First-principles data

[r²SCAN+rVV10] GdAtCl2 [C2/m]: energy above hull = 49 meV/atom, density = 5.05 g/cm³, formation energy with spin-orbit coupling = -2.133 eV/atom
[r²SCAN] BaLaMnH6 [F-43m]: electrons per atom (filled shells, Mn 3d) = 6.2, band centre from the valence band top (filled shells, Mn 3d) = -0.78 eV, electrons per atom (filled shells, H 1s) = 1.3, band centre from the valence band top (filled shells, H 1s) = -4.09 eV
[HSE06] LaGa2Al2 [I4/mmm]: computed band gap = 0.00 eV
[rVV10] AuNbS3 [P21/m]: shear modulus (Hill average) = 15.44 GPa, Young's modulus (Hill average) = 41.73 GPa, Poisson's ratio (Hill average) = 0.352
[r²SCAN] Sr2RhPt3As4 [P-4m2]: resistivity times mean free path along worst axis = 51.5 ×10⁻¹⁶ Ω m²
[PBEsol] Sc3N2 [P-3m1]: resistivity times mean free path, ρλ (in the basal plane) = 13.75 10⁻¹⁶ Ω m², resistivity times mean free path, ρλ (along c) = 101.2 10⁻¹⁶ Ω m², Poisson's ratio (Hill average) = 0.246, longitudinal speed of sound in a polycrystal = 7.745 km/s, transverse speed of sound in a polycrystal = 4.492 km/s, elastic Debye temperature = 618.6 K
[r²SCAN] LaSbO4 [C2/c], T/K = 300: lattice thermal conductivity (a) = 8.5 W/(m K), lattice thermal conductivity (b) = 6.1 W/(m K), lattice thermal conductivity (c) = 8.6 W/(m K)
[r²SCAN] Ag3AsS4 [P-43n]: distance to the next valence band = 0.00 eV
[r²SCAN+rVV10 with HSE06 band edges] Mg2CdSe3 [Cc], cobalt incorporated on the magnesium sublattice (CoMg), position 4a, x/a = 0, y/b = 0.08, z/c = 0: emission width at 300 K (electron capture at charge +1) = 0.29 eV
[r²SCAN] SrZn2Sb2 (105) surface [I4/mmm] (remark: perhaps lowered by a distortion): surface energy = 0.32 J/m2
[PBEsol, with HSE06's band energies] spinel CdAl2Se4: acoustic phonons' share of the electrons' resistance, to the nearest 5% = 0.00 %, momentum relaxation time of electrons = 77 fs, electron mobility from full matrix elements, along the best axis = 1100 cm²/(V s), size of the Seebeck coefficient with 10¹⁸ electrons per cm³, by that model = 190 μV/K, electrons' density-of-states mass on HSE06's bands = 0.12 mₑ, weighted electron mobility, the mobility times the density-of-states mass to the power 3/2 = 44 cm²/(V s)
[r²SCAN] δ-YH2 [Fm-3m]: colour CIELAB (L*) = 54, colour CIELAB (a*) = -9, colour CIELAB (b*) = -12, colour CIELAB (C*) = 15
[r²SCAN] Ba6PdAg [P-31c]: energy of formation = -0.23 eV/atom
[r²SCAN] Ba2Lu(BO3)2Cl [P21/m]: electrons per atom (filled shells, Ba 5p) = 5.9, band centre from the valence band top (filled shells, Ba 5p) = -10.79 eV, electrons per atom (filled shells, Lu 5d) = 1.2, band centre from the valence band top (filled shells, Lu 5d) = -3.35 eV, electrons per atom (filled shells, Lu 4f) = 14, band centre from the valence band top (filled shells, Lu 4f) = -1.71 eV
[r²SCAN] Y2Sc [C2/m]: elastic constant (C44) = 30.0 GPa, elastic constant (C55) = 28.6 GPa, elastic constant (C66) = 29.2 GPa, elastic constant (C15) = -3.6 GPa, elastic constant (C25) = 8.9 GPa, elastic constant (C35) = 1.1 GPa
[HSE06] Al40O60 glass (at.%), cerium incorporated on the aluminum site (CeAl), arithmetic mean over sites (remark: this method failed its lab check; a learned potential made the glass; only 2 of 6 sites gave a value): effective correlation energy U (charge 0) = 3.24 eV
[r²SCAN+U] CaBiFeO4 [P212121]: largest atomic moment = 3.88 μB, magnetisation = 0.00 T, lead of parallel spins over the best other order = -164 meV per magnetic atom
[r²SCAN+rVV10] BaAu2SnSe4 [I222]: highest phonon frequency = 241 cm-1, highest longitudinal phonon frequency at gamma = 241 cm-1, mean phonon frequency = 115 cm-1, Debye temperature of the mean phonon frequency = 221 K, widest phonon gap = 26 cm-1, zero point energy = 21.4 meV/atom
[r²SCAN with spin–orbit coupling] Ba3SnTeS4 [Cmcm], electron transport: Seebeck coefficient at 600 K (doping 1e+18 per cm³) = -544 μV/K, Seebeck coefficient at 600 K (doping 1e+19 per cm³) = -348 μV/K, Seebeck coefficient at 600 K (doping 1e+20 per cm³) = -169 μV/K, Seebeck coefficient at 600 K (doping 1e+21 per cm³) = -53 μV/K
[r²SCAN] MgTiZn4 [Pmmm]: shear modulus = 55.0 GPa, Young's modulus = 137 GPa, Poisson ratio = 0.24, density = 5.93 g/cm³, hydrostatic bulk modulus = 87.1 GPa, universal anisotropy index = 0.19
[HSE06] Sc4LaBi3O12 [P1]: computed band gap = 4.15 eV
[r²SCAN] BaSc4Zn5 [P4/mmm]: interband ε2 (3 eV) = 9.6, interband ε2 (5 eV) = 6.9
[r²SCAN] Ba2Zn3As2O2 [I4/mmm]: nearest neighbours (Zn–O) = 2.08 Å, nearest neighbours (Zn–As) = 2.56 Å, nearest neighbours (Ba–O) = 2.73 Å
[r²SCAN with spin–orbit coupling] cubic BaZrO3, electron transport: Seebeck coefficient at 600 K (doping 1e+18 per cm³) = -634 μV/K, Seebeck coefficient at 600 K (doping 1e+19 per cm³) = -437 μV/K, Seebeck coefficient at 600 K (doping 1e+20 per cm³) = -247 μV/K, Seebeck coefficient at 600 K (doping 1e+21 per cm³) = -98 μV/K
[r²SCAN+rVV10] C24H30Ho2O18P6 [P-1]: bulk modulus = 19 GPa
[r²SCAN] Ba2Lu2O5 [Ima2] (remark: signs depend on the cell's orientation): piezoelectric stress coefficient (e15) = -0.22 C/m², piezoelectric stress coefficient (e24) = -0.07 C/m², piezoelectric stress coefficient (e31) = -0.83 C/m², piezoelectric stress coefficient (e32) = -0.25 C/m², piezoelectric stress coefficient (e33) = 0.13 C/m²
[r²SCAN] Sr2Zn3Ga [Cm]: shear modulus = 23.0 GPa, Young's modulus = 57.8 GPa, Poisson ratio = 0.26, density = 5.17 g/cm³, hydrostatic bulk modulus = 38.6 GPa, universal anisotropy index = 0.50
[r²SCAN] DyHf3Ir2 [Pmc21]: energy of formation = -0.83 eV/atom
[HSE06] Sc7As2Te2 [Imm2], neutral interstitial tellurium (Te_i), 33-atom supercell, referenced to the pure elements (remark: doubtful: it includes the strain energy of another functional's geometry): defect formation energy = -0.33 eV
[r²SCAN+rVV10] NiTa2Cl12 [P-1], -2.4% uniaxial strain along [100]: volume = 23.0 Å³/atom
[r²SCAN] Ba3Pt2In9 [Immm]: states at the Fermi level = 0.49 per eV per atom
[r²SCAN+rVV10] Ca4CdSe5 [R-3m]: field gradient Vzz (Cd) = 1.02 ×10²¹ V/m², field gradient's asymmetry (Cd) = 0.00